compound	symmetry	method	unit cell volume (12 atoms) [Å³]	volume per atom [Å³]
Hf3Ti2W	Cmmm	DFT-LDA	217.2	18.10